DFT results

GaZr2 (space group I4/mcm, #140) by DFT (LDA) -> average DOS within approximately ±0.2 eV of the Fermi level 0.887 states/eV per atom
NbTiHfN3 (space group I4mm, #107) by LAK -> average DOS within approximately ±0.2 eV of the Fermi level 0.310 states/eV per atom
PbHg2 (space group P6/mmm), on the lattice of NaHg2 by DFT-PBEsol -> average DOS within approximately ±0.2 eV of the Fermi level 0.355 states/eV per atom, Fermi-surface average of vF 10.61 10⁵ m/s
TaTiC (space group R3m, #160) by DFT-PBEsol -> average DOS within approximately ±0.2 eV of the Fermi level 0.665 states/eV per atom, Fermi-surface average of vF 3.639 10⁵ m/s, modulus of rigidity (Hill average) 45.43 GPa, E_Hill 126.6 GPa, C11 364.8 GPa, C12 137.8 GPa